Q: What does r2SCAN meta-GGA give for Ca3SF3 [R-3, rhombohedral] (600 K)?
A: The cubic forces at classical thermal displacements percent of harmonic is 28, the four phonon percent of heat carrying phonons scattering is 13 and the tunnelling percent of conductivity is 28.